{"compound": "hcp cobalt", "space_group": "No. 194", "method": "MEAM (force field)", "volume of the conventional unit cell (2 atoms) [Å³]": 22.10}
{"compound": "Bi2O2Se", "space_group": "I4/mmm", "method": "PET-OMat-S (machine-learned potential)", "volume of the conventional unit cell (10 atoms) [Å³]": 190.6}
{"compound": "TaWMo4RhIr", "space_group": "No. 25", "method": "HSE06", "volume of the conventional unit cell (8 atoms) [Å³]": 123.2, "volume per atom [Å³]": 15.40}
{"compound": "HfPtS3Te", "space_group": "No. 156", "method": "rev-vdW-DF2", "volume of the conventional unit cell [Å³]": 137.1, "number of atoms in the cell": 6}
{"compound": "CuGe2SnO5", "space_group": "No. 156", "method": "rev-vdW-DF2", "volume of the conventional unit cell [Å³]": 132.8, "number of formula units Z": 1, "volume per atom [Å³]": 14.76}
{"compound": "CuIrO2", "space_group": "No. 2", "method": "r2SCAN", "volume of the conventional unit cell [Å³]": 872.8, "number of atoms in the cell": 80}
{"compound": "Na2AgPtO4", "space_group": "No. 10", "method": "r2SCAN", "volume of the conventional unit cell [Å³]": 97.28, "number of formula units Z": 1}
{"compound": "BaZn2Sn2", "space_group": "P4/nmm", "method": "r2SCAN", "volume of the conventional unit cell (10 atoms) [Å³]": 255.9}